Computed values

Calculations on Ba3CrSn2O9 (C2/m) with r2SCAN+U yield a phonon contribution to the Helmholtz free energy (T = 50 K) of 55 meV/atom, a phonon contribution to the Helmholtz free energy (T = 100 K) of 54 meV/atom, a phonon contribution to the Helmholtz free energy (T = 200 K) of 43 meV/atom, a phonon contribution to the Helmholtz free energy (T = 298 K) of 23 meV/atom, a phonon contribution to the Helmholtz free energy (T = 600 K) of -74 meV/atom and a phonon contribution to the Helmholtz free energy (T = 1000 K) of -261 meV/atom. With r2SCAN+rVV10, we obtain for triclinic PdSe$_6$Br$_2$ (P$\bar{1}$, triclinic) a phonon contribution to the Helmholtz free energy (T = 50 K) of 24 meV/atom, a phonon contribution to the Helmholtz free energy (T = 100 K) of 17 meV/atom, a phonon contribution to the Helmholtz free energy (T = 298 K) of -47 meV/atom, a phonon contribution to the Helmholtz free energy (T = 600 K) of -207 meV/atom and a phonon contribution to the Helmholtz free energy (T = 1000 K) of -478 meV/atom. With r2SCAN+rVV10, we obtain for hexagonal ZrS$_2$ (P6$_3$mc, hexagonal) a phonon contribution to the Helmholtz free energy (T = 50 K) of 40 meV/atom, a phonon contribution to the Helmholtz free energy (T = 100 K) of 38 meV/atom, a phonon contribution to the Helmholtz free energy (T = 200 K) of 23 meV/atom, a phonon contribution to the Helmholtz free energy (T = 298 K) of -1 meV/atom, a phonon contribution to the Helmholtz free energy (T = 600 K) of -116 meV/atom and a phonon contribution to the Helmholtz free energy (T = 1000 K) of -328 meV/atom. With r2SCAN+U, we obtain for NiCoCrO4 (P4122) a phonon contribution to the Helmholtz free energy (T = 50 K) of 70 meV/atom, a phonon contribution to the Helmholtz free energy (T = 100 K) of 69 meV/atom, a phonon contribution to the Helmholtz free energy (T = 200 K) of 62 meV/atom, a phonon contribution to the Helmholtz free energy (T = 298 K) of 49 meV/atom, a phonon contribution to the Helmholtz free energy (T = 600 K) of -28 meV/atom and a phonon contribution to the Helmholtz free energy (T = 1000 K) of -185 meV/atom.